According to SOGGA11, VGeO4 (space group Pmmn) (remark: doubtful: it includes the strain energy of another functional's geometry) has a relative energy E_rel (reference: I41md ordering) of 1.694 meV/atom.